Calculated properties

Calculations on PdRh5Mg2B2 (space group P4/mbm) with r²SCAN yield a states at the Fermi level per eV per atom of its element (Rh 4d) of 0.83, a states at the Fermi level per eV per atom of its element (Pd 4d) of 1.27 and a states at the Fermi level per eV per atom of its element (B 2p) of 0.15.